First-principles data

formula; space group; case; method; magnetic-ion character at the poorer band edge in DMFT, set to 0 if gapless or if a wide band determines the gap [%]
tetragonal KCo2ThN2; P4_2/mcm; double counting: following, kelvin: 600; r2SCAN+DMFT at 600 K; 0.00
orthorhombic PdSbO4; Cmmm; double counting: following, kelvin: 600; r2SCAN+DMFT at 600 K; 0.00
tetragonal TcMn4Os5; P4/mmm; double counting: fixed, kelvin: 600; PBEsol+DMFT at 600 K with a fixed double counting; 0.00
orthorhombic Ti10Ga3Sb3; Fmm2; double counting: fixed, bands: r2scan, kelvin: 600; r2SCAN+DMFT at 600 K with a fixed double counting; 0.00
cubic CoFe3N4; P-43m; double counting: following, bands: r2scan, kelvin: 600; r2SCAN+DMFT at 600 K; 0.00